Simulation summary

crystal & space group & method & intraband plasma frequency [eV] & rms Fermi velocity ⟨v_F²⟩^(1/2) [×10⁵ m/s] & electrical resistivity times electron MFP [×10⁻¹⁶ Ω m²] & lowest Drude plasma frequency [eV] & ω$_p$,max [eV] & ρλ along the most favorable axis [×10⁻¹⁶ Ω m²] \\
\hline
SrCu$_2$Zn & #59 & r2SCAN meta-GGA & 5.49 & 7.13 & 12.4 & 2.76 & 6.66 & 8.85 \\
SrAg4Si2 & Cmmm & r2SCAN meta-GGA & 5.77 & 8.51 & 13.3 & 5.29 & 6.57 & 10.9 \\
Ta$_6$NbW$_3$ & #11 & r2SCAN meta-GGA & 5.52 & 4.61 & 8.12 & 5.16 & 5.70 & 7.49 \\
YSc$_2$Pd$_9$ & #123 & r2SCAN meta-GGA & 4.33 & 4.56 & 14.4 & 3.98 & 4.49 & 13.9 \\
Sr$_2$Sn$_3$Bi$_3$ & #189 & r²SCAN+rVV10 & 2.59 & 4.53 & 35.8 & 1.98 & 3.51 & 21.1 \\
ZnRh5Fe2B2 & #127 & r2SCAN meta-GGA & 3.50 & 4.01 & 18.7 & 2.53 & 4.89 & 9.48 \\
SnNb$_6$S$_8$ & #147 & r2SCAN meta-GGA & 2.05 & 4.44 & 55.0 & 0.55 & 3.46 & 19.5 \\
Y$_6$Fe$_2$In & #71 & r2SCAN meta-GGA & 1.63 & 1.95 & 39.1 & 1.25 & 2.04 & 27.0 \\